Calculated properties

formula  symmetry  theory  net spin moment (with spin-orbit coupling) [μB per formula unit]
IrLa₄Ge₂  C2/m  r²SCAN  0.30
Sr6Al2Sn  Immm  r²SCAN  0.88
Cu₂Ir₃RuB₃  Amm2  r²SCAN  0.00
W13Mn3  Amm2  r²SCAN  6.39